Computed values

DFT-r2SCAN predicts that monoclinic NbMo$_{2}$O$_{8}$ (space group Cm, #8) has a unit cell volume of 304.7 Å³ and a number of atoms in the cell of 22.
DFT-r2SCAN predicts that Lu2Ni3P4 (space group P-4m2) has a volume of the unit cell of 130.9 Å³ and a number of formula units Z of 1.
DFT-PBE predicts that monoclinic CoNiSb$_{6}$ (space group C2/m, #12) has a volume of the unit cell (32 atoms) of 772.2 Å³.
mBEEF predicts that CaZnP (space group C2/m) has a unit cell volume of 259.6 Å³, a number of formula units Z of 4 and a volume per atom of 21.63 Å³.
PET-MAD-S 1.6 (machine-learned potential) gives HfZrNb2O8 (space group Pmm2) a unit cell volume of 129.8 Å³ and a number of atoms in the cell of 12.
r2SCAN+rVV10 gives monoclinic MnOF (space group P2$_{1}$/m, #11) a volume of the unit cell of 65.76 Å³ and a number of atoms in the cell of 6.
DFT-HSE06 gives monoclinic CaCu$_{3}$Si$_{2}$Ge$_{2}$O$_{12}$ (space group C2/m, #12) a unit cell volume (40 atoms) of 353.6 Å³ and a volume per atom of 8.840 Å³.
DFT-r2SCAN predicts that ilmenite-type nickel titanium oxide (remark: not the ground state) has a unit cell volume (hexagonal axes) of 300.1 Å³ and a number of formula units Z of 6.
DFT-r2SCAN gives Cs6Al4O9 (space group R-3m) a volume of the conventional unit cell (hexagonal axes) of 1102 Å³ and a number of atoms in the cell of 57.
SevenNet-l3i5 (machine-learned potential) gives monoclinic ordered In$_{0.25}$Ga$_{0.375}$Sc$_{0.375}$N (space group Pm, #6) a volume of the unit cell of 221.4 Å³ and a number of atoms in the cell of 16.
DFT-r2SCAN gives LuTiSi (space group P4/nmm) a unit-cell volume of 116.6 Å³, a number of formula units Z of 2 and a volume per atom of 19.44 Å³.
DFT-r2SCAN predicts that hexagonal Cs$_{6}$CuAgO$_{2}$ (space group P$\bar{6}$m2, #187) has a unit cell volume of 401.4 Å³ and a number of formula units Z of 1.
SevenNet-l3i5 (machine-learned potential) gives orthorhombic ordered Sr$_{3}$Si$_{0.5}$Ge$_{0.5}$O (space group Imm2, #44) a cell volume V of 523.9 Å³ and a number of atoms in the cell of 20.
PET-OMat-S (machine-learned potential) predicts that MoGeSi (space group I4mm) has a conventional cell volume (Z = 2) of 86.68 Å³.
DFT-r2SCAN predicts that Gd4Lu2Al9SiO23N (space group C2) has a unit-cell volume of 1739 Å³ and a number of atoms in the cell of 160.
PET-OMAD-S (machine-learned potential) predicts that GaSb (gallium(III) antimonide) has a unit cell volume (Z = 4) of 228.1 Å³ and a volume per atom of 28.51 Å³.